Calculated properties

Formula; Space group; System; Theory; Formation energy at the VBM for charge state +1 [eV]; Formation energy at the VBM for charge state -1 [eV]
Cu2ZnSiTe3S; Cm; hydrogen interstitial, in the growth that favours it most; r2SCAN with HSE06 band edges; 1.41; 2.04